DFT results

Task: estimate the r²SCAN+rVV10 result for Ca1 La2 Se3 (Immm).
Answer: volume per atom 27.3 Å3/atom

Q: What does r²SCAN give for B6 Ba7 In1 O18 (R-3)?
A: The average phonon frequency ⟨ω⟩ is 424 1/cm, the Debye temp. (from avg. phonon frequency) is 813 K, the largest phonon band gap is 235 1/cm, the energy of zero-point lattice vibrations is 78.8 meV atom⁻¹ and the isochoric specific heat capacity (298 K) is 0.398 kJ/(kg K).